- hexagonal RhKO2 (P63/mmc): r2SCAN shifted to the HSE06 gap threshold energy for direct absorption of 1 per micrometer 3.58 eV, calculated E_onset − Eg 0.35 eV, threshold energy for direct absorption of 10 per micrometer 3.74 eV, α_dir(589 nm) 0.00 per μm, ideal solar cell efficiency for a 0.5 μm thick absorber with direct absorption only 0.9 %
- monoclinic CoMgGe2O6 (P21/c): r2SCAN+U shifted to the HSE06 gap threshold energy for direct absorption of 1 per micrometer 4.21 eV, calculated E_onset − Eg 0.89 eV, threshold energy for direct absorption of 10 per micrometer 5.29 eV, α_dir(589 nm) 0.00 per μm, ideal solar cell efficiency for a 0.5 μm thick absorber with direct absorption only 0.2 %
- triclinic CaGa2Se4O12 (P-1): r2SCAN shifted to the HSE06 gap threshold energy for direct absorption of 1 per micrometer 5.72 eV, calculated E_onset − Eg 0.03 eV, threshold energy for direct absorption of 10 per micrometer 5.88 eV, α_dir(589 nm) 0.00 per μm, ideal solar cell efficiency for a 0.5 μm thick absorber with direct absorption only 0.0 %
- trigonal MgNaTeI (P3m1): r2SCAN+rVV10 shifted to the HSE06 gap threshold energy for direct absorption of 1 per micrometer 3.52 eV, calculated E_onset − Eg 0.04 eV, threshold energy for direct absorption of 10 per micrometer 4.34 eV, α_dir(589 nm) 0.00 per μm, ideal solar cell efficiency for a 0.5 μm thick absorber with direct absorption only 1.1 %
- monoclinic Hf2RbBr9 (P2/c): r2SCAN+rVV10 shifted to the HSE06 gap threshold energy for direct absorption of 1 per micrometer 4.26 eV, calculated E_onset − Eg 0.18 eV, threshold energy for direct absorption of 10 per micrometer 4.42 eV, α_dir(589 nm) 0.00 per μm, ideal solar cell efficiency for a 0.5 μm thick absorber with direct absorption only 0.0 %
- triclinic C36H30As2N2O4Pd (P-1): r2SCAN+rVV10 shifted to the HSE06 gap threshold energy for direct absorption of 1 per micrometer 3.95 eV, calculated E_onset − Eg 0.11 eV, threshold energy for direct absorption of 10 per micrometer 3.95 eV, α_dir(589 nm) 0.00 per μm, ideal solar cell efficiency for a 0.5 μm thick absorber with direct absorption only 0.0 %
- monoclinic ScLiKBr5 (C2/c): r2SCAN+rVV10 shifted to the HSE06 gap threshold energy for direct absorption of 1 per micrometer 4.43 eV, calculated E_onset − Eg 0.13 eV, threshold energy for direct absorption of 10 per micrometer 4.61 eV, α_dir(589 nm) 0.00 per μm, ideal solar cell efficiency for a 0.5 μm thick absorber with direct absorption only 0.0 %
- beta-V2O5: r2SCAN+rVV10 shifted to the HSE06 gap threshold energy for direct absorption of 1 per micrometer 3.21 eV, calculated E_onset − Eg 0.32 eV, threshold energy for direct absorption of 10 per micrometer 3.36 eV, α_dir(589 nm) 0.00 per μm, ideal solar cell efficiency for a 0.5 μm thick absorber with direct absorption only 2.4 %
- monoclinic ZnRbCsBr4 (P21/m): r2SCAN+rVV10 shifted to the HSE06 gap threshold energy for direct absorption of 1 per micrometer 5.09 eV, calculated E_onset − Eg 0.08 eV, threshold energy for direct absorption of 10 per micrometer 5.78 eV, α_dir(589 nm) 0.00 per μm, ideal solar cell efficiency for a 0.5 μm thick absorber with direct absorption only 0.0 %
- orthorhombic NbCrO4 (Pbcn): r2SCAN+U shifted to the HSE06 gap threshold energy for direct absorption of 1 per micrometer 3.69 eV, calculated E_onset − Eg 0.18 eV, threshold energy for direct absorption of 10 per micrometer 4.24 eV, α_dir(589 nm) 0.00 per μm, ideal solar cell efficiency for a 0.5 μm thick absorber with direct absorption only 0.6 %
- monoclinic In3K2CsCl6 (C2/m): r2SCAN+rVV10 shifted to the HSE06 gap threshold energy for direct absorption of 1 per micrometer 3.70 eV, calculated E_onset − Eg 0.39 eV, threshold energy for direct absorption of 10 per micrometer 4.37 eV, α_dir(589 nm) 0.00 per μm, ideal solar cell efficiency for a 0.5 μm thick absorber with direct absorption only 0.5 %
- orthorhombic Nb2CaLi2O7 (Imm2): r2SCAN shifted to the HSE06 gap threshold energy for direct absorption of 1 per micrometer 4.59 eV, calculated E_onset − Eg 0.82 eV, threshold energy for direct absorption of 10 per micrometer 5.10 eV, α_dir(589 nm) 0.00 per μm, ideal solar cell efficiency for a 0.5 μm thick absorber with direct absorption only 0.0 %
- orthorhombic Tl3KCl4 (Cmmm): r2SCAN+rVV10 shifted to the HSE06 gap threshold energy for direct absorption of 1 per micrometer 3.28 eV, calculated E_onset − Eg 0.08 eV, threshold energy for direct absorption of 10 per micrometer 4.30 eV, α_dir(589 nm) 0.00 per μm, ideal solar cell efficiency for a 0.5 μm thick absorber with direct absorption only 2.2 %
- Na2CuMgF6 (P21/c): r2SCAN shifted to the HSE06 gap threshold energy for direct absorption of 1 per micrometer 4.56 eV, calculated E_onset − Eg 0.16 eV, threshold energy for direct absorption of 10 per micrometer 7.48 eV, α_dir(589 nm) 0.00 per μm, ideal solar cell efficiency for a 0.5 μm thick absorber with direct absorption only 0.0 %
- monoclinic NpPb2TlBr8 (P2/m): r2SCAN+rVV10 shifted to the HSE06 gap threshold energy for direct absorption of 1 per micrometer 3.30 eV, calculated E_onset − Eg 0.19 eV, α_dir(589 nm) 0.00 per μm, ideal solar cell efficiency for a 0.5 μm thick absorber with direct absorption only 2.2 %
- monoclinic AlSrSbO5 (C2/c): r2SCAN shifted to the HSE06 gap threshold energy for direct absorption of 1 per micrometer 5.32 eV, calculated E_onset − Eg 0.60 eV, threshold energy for direct absorption of 10 per micrometer 5.91 eV, α_dir(589 nm) 0.00 per μm, ideal solar cell efficiency for a 0.5 μm thick absorber with direct absorption only 0.0 %
- BaCaSiO4 (P21/m): r2SCAN shifted to the HSE06 gap threshold energy for direct absorption of 1 per micrometer 6.45 eV, calculated E_onset − Eg 0.21 eV, threshold energy for direct absorption of 10 per micrometer 7.21 eV, α_dir(589 nm) 0.00 per μm, ideal solar cell efficiency for a 0.5 μm thick absorber with direct absorption only 0.0 %
- tetragonal UHoBa2O6 (I4/m): r2SCAN+U shifted to the HSE06 gap (remark: 4f levels left out) threshold energy for direct absorption of 1 per micrometer 5.52 eV, calculated E_onset − Eg 1.50 eV, threshold energy for direct absorption of 10 per micrometer 5.71 eV, α_dir(589 nm) 0.00 per μm, ideal solar cell efficiency for a 0.5 μm thick absorber with direct absorption only 0.0 %
- SrSiO3 (P212121): r2SCAN shifted to the HSE06 gap threshold energy for direct absorption of 1 per micrometer 7.07 eV, calculated E_onset − Eg 0.59 eV, threshold energy for direct absorption of 10 per micrometer 7.93 eV, α_dir(589 nm) 0.00 per μm, ideal solar cell efficiency for a 0.5 μm thick absorber with direct absorption only 0.0 %
- orthorhombic C5H4Cl2N2O (Pna21): r2SCAN+rVV10 shifted to the HSE06 gap threshold energy for direct absorption of 1 per micrometer 5.03 eV, calculated E_onset − Eg 0.05 eV, threshold energy for direct absorption of 10 per micrometer 5.10 eV, α_dir(589 nm) 0.00 per μm, ideal solar cell efficiency for a 0.5 μm thick absorber with direct absorption only 0.0 %
- RbUOS2 (P21/m): r2SCAN+rVV10 shifted to the HSE06 gap threshold energy for direct absorption of 1 per micrometer 3.12 eV, calculated E_onset − Eg 0.11 eV, threshold energy for direct absorption of 10 per micrometer 4.47 eV, α_dir(589 nm) 0.00 per μm, ideal solar cell efficiency for a 0.5 μm thick absorber with direct absorption only 1.6 %
- monoclinic Ca6PN2I3 (C2/m): r2SCAN+rVV10 shifted to the HSE06 gap threshold energy for direct absorption of 1 per micrometer 3.10 eV, calculated E_onset − Eg 0.12 eV, threshold energy for direct absorption of 10 per micrometer 3.40 eV, α_dir(589 nm) 0.00 per μm, ideal solar cell efficiency for a 0.5 μm thick absorber with direct absorption only 3.6 %
- tetragonal Sr2H2IBr (P4mm): r2SCAN+rVV10 shifted to the HSE06 gap threshold energy for direct absorption of 1 per micrometer 5.28 eV, calculated E_onset − Eg 0.83 eV, threshold energy for direct absorption of 10 per micrometer 5.46 eV, α_dir(589 nm) 0.00 per μm, ideal solar cell efficiency for a 0.5 μm thick absorber with direct absorption only 0.0 %
- NaOH·H2O (Pbca): r2SCAN+rVV10 shifted to the HSE06 gap threshold energy for direct absorption of 1 per micrometer 6.32 eV, calculated E_onset − Eg 0.06 eV, threshold energy for direct absorption of 10 per micrometer 7.16 eV, α_dir(589 nm) 0.00 per μm, ideal solar cell efficiency for a 0.5 μm thick absorber with direct absorption only 0.0 %
- triclinic C13H12Cl2N4OPb (P-1): r2SCAN+rVV10 shifted to the HSE06 gap threshold energy for direct absorption of 1 per micrometer 3.16 eV, calculated E_onset − Eg 0.00 eV, threshold energy for direct absorption of 10 per micrometer 3.67 eV, α_dir(589 nm) 0.00 per μm, ideal solar cell efficiency for a 0.5 μm thick absorber with direct absorption only 3.1 %
- monoclinic ScLiKCl5 (C2/c): r2SCAN+rVV10 shifted to the HSE06 gap threshold energy for direct absorption of 1 per micrometer 5.40 eV, calculated E_onset − Eg 0.17 eV, threshold energy for direct absorption of 10 per micrometer 5.60 eV, α_dir(589 nm) 0.00 per μm, ideal solar cell efficiency for a 0.5 μm thick absorber with direct absorption only 0.0 %
- orthorhombic H2S (Pbcm): r2SCAN+rVV10 shifted to the HSE06 gap threshold energy for direct absorption of 1 per micrometer 5.85 eV, calculated E_onset − Eg 0.18 eV, threshold energy for direct absorption of 10 per micrometer 5.96 eV, α_dir(589 nm) 0.00 per μm, ideal solar cell efficiency for a 0.5 μm thick absorber with direct absorption only 0.0 %
- Rb2ScSi4O10F (P21/m): r2SCAN shifted to the HSE06 gap threshold energy for direct absorption of 1 per micrometer 7.28 eV, calculated E_onset − Eg 0.41 eV, threshold energy for direct absorption of 10 per micrometer 7.55 eV, α_dir(589 nm) 0.00 per μm, ideal solar cell efficiency for a 0.5 μm thick absorber with direct absorption only 0.0 %
- triclinic C6H8N6O4 (P-1): r2SCAN+rVV10 shifted to the HSE06 gap threshold energy for direct absorption of 1 per micrometer 4.28 eV, calculated E_onset − Eg 0.04 eV, threshold energy for direct absorption of 10 per micrometer 4.31 eV, α_dir(589 nm) 0.00 per μm, ideal solar cell efficiency for a 0.5 μm thick absorber with direct absorption only 0.0 %
- tetragonal RbBr2F11 (I4/mcm): r2SCAN shifted to the HSE06 gap threshold energy for direct absorption of 1 per micrometer 4.46 eV, calculated E_onset − Eg 0.00 eV, threshold energy for direct absorption of 10 per micrometer 4.49 eV, α_dir(589 nm) 0.00 per μm, ideal solar cell efficiency for a 0.5 μm thick absorber with direct absorption only 0.0 %
- CuCdPtO4 (Imma): r2SCAN shifted to the HSE06 gap threshold energy for direct absorption of 1 per micrometer 2.90 eV, calculated E_onset − Eg 0.12 eV, threshold energy for direct absorption of 10 per micrometer 3.07 eV, α_dir(589 nm) 0.00 per μm, ideal solar cell efficiency for a 0.5 μm thick absorber with direct absorption only 5.6 %
- monoclinic C16H18O3 (P21): r2SCAN+rVV10 shifted to the HSE06 gap threshold energy for direct absorption of 1 per micrometer 3.45 eV, calculated E_onset − Eg 0.04 eV, threshold energy for direct absorption of 10 per micrometer 3.51 eV, α_dir(589 nm) 0.00 per μm, ideal solar cell efficiency for a 0.5 μm thick absorber with direct absorption only 1.4 %